Calculated properties

Compound, Space group, Case, Functional, Mean electron mass by G0W0 [mₑ]
HgGa4As4Te, P1, "start: r²SCAN, carriers: electrons", "G0W0 from r2SCAN, with spin-orbit coupling where it matters, averaged at 300 K, over all directions", 0.05